Simulation summary

[r2SCAN meta-GGA] In4GaN2As3 (Cm, no. 8): average nearest-neighbor distance at the 4-coordinate N site = 2.192 angstrom